{"compound": "tetragonal Zn3Pd4Ti", "space_group": "I4/mmm", "method": "DFT-r2SCAN", "volume of the conventional unit cell [Å³]": 228.6, "number of atoms in the cell": 16}
{"compound": "monoclinic PtFrClF5", "space_group": "Cm", "method": "DFT-HSE06", "remark": "doubtful: it relaxed to a cell whose proportions differ from the given one's by over 8%", "conventional cell volume [Å³]": 365.0, "number of formula units Z": 2}
{"compound": "monoclinic Zr2TiHfO2", "space_group": "Cm", "method": "DFT-r2SCAN", "conventional cell volume [Å³]": 358.1, "number of formula units Z": 4, "volume per atom [Å³]": 14.92}
{"compound": "LaAu2Si2", "space_group": "I4/mmm", "method": "DFT-r2SCAN", "unit cell volume (Z = 2) [Å³]": 195.6, "volume per atom [Å³]": 19.56}
{"compound": "trigonal Bi2Y3Ca3Se4", "space_group": "P-3m1", "method": "rev-vdW-DF2", "conventional cell volume [Å³]": 325.4, "number of formula units Z": 1}
{"compound": "CaPtWO6", "space_group": "P312", "method": "DFT-PBEsol", "volume of the conventional unit cell (Z = 1) [Å³]": 116.5}
{"compound": "cubic ordered BaTe0.75S0.25", "space_group": "Pm-3m", "method": "r2SCAN+D3(BJ)", "unit cell volume [Å³]": 327.0, "number of atoms in the cell": 8}
{"compound": "monoclinic ScBi2S4I", "space_group": "C2/m", "method": "DFT-PBEsol", "unit-cell volume (Z = 2) [Å³]": 404.3}